First-principles data

r2SCAN meta-GGA predicts that tetragonal Tb2MgPd2 (P4/mbm) has a dip position in the reflection spectrum of 440 nm and a reflectance at the local minimum of the reflection spectrum of 47 %.
r2SCAN meta-GGA predicts that cubic Ra2YPO6 (Fm-3m) has a frequency of the lowest Γ-point optical mode (negative values denote imaginary frequencies) of 112.6 cm⁻¹, an average high-frequency dielectric constant of 4.224, an orientationally averaged refractive index in the long-wavelength limit of 2.055 and an extraordinary minus ordinary refractive index of 0.000.